When OsO2 (P42/mnm) is measured, the resistivity is 60 μΩ cm (single crystal, 300 K, approximate). PBEsol gives rutile-type osmium dioxide an intrinsic resistivity at 300 K of 29.9 μΩ cm.
PBEsol predicts that PaIr3 in Pm-3m has an intrinsic resistivity at 300 K of 5.9 μΩ cm.
PBEsol predicts that YRhH4 in Cmcm has an intrinsic resistivity at 300 K of 22.1 μΩ cm.
r2SCAN predicts that HfTiN2 in P-6m2 has an intrinsic resistivity at 300 K of 24.2 μΩ cm.
In the lab, unstrained Ti (P63/mmc) shows a resistivity of 42 μΩ cm (bulk). r2SCAN gives α-Ti in P63/mmc (-1.5% biaxial strain in the (0001) plane) an intrinsic resistivity at 300 K of 42.6 μΩ cm.
Experimentally, unstrained In2Au (Fm-3m) has a resistivity of 6.3 μΩ cm (273 K). r2SCAN predicts that blue gold (In2Au) (-0.5% uniaxial strain along [001]) has an intrinsic resistivity at 300 K of 7.9 μΩ cm.
PBEsol gives cubic scandium trialuminide (ScAl3) in Pm-3m, No. 221 (on the lattice of LiAl3) an intrinsic resistivity at 300 K of 5.2 μΩ cm.
r2SCAN predicts that tetragonal vanadium diantimonide (VSb2) in I4/mcm, No. 140 has an intrinsic resistivity at 300 K of 55.1 μΩ cm.
PBEsol predicts that trigonal Ti2TaC3 in P-3m1, No. 164 (on the lattice of ZrTi2C3) has an intrinsic resistivity at 300 K of 20.1 μΩ cm.
Experiment gives Zr (hcp, P63/mmc) a resistivity of 40 μΩ cm (293 K). PBEsol predicts that fcc zirconium has an intrinsic resistivity at 300 K of 30.9 μΩ cm.
PBEsol gives trigonal CuPtIrRu in P3m1, No. 156 an intrinsic resistivity at 300 K of 14.4 μΩ cm.
As measured, unstrained AlTi2C (P63/mmc) has a resistivity of 22.6 μΩ cm (298 K, electrical conductivity). PBEsol predicts that AlTi2C MAX phase in P63/mmc, No. 194 (-1.5% biaxial strain in the (0001) plane) has an intrinsic resistivity at 300 K of 11.1 μΩ cm.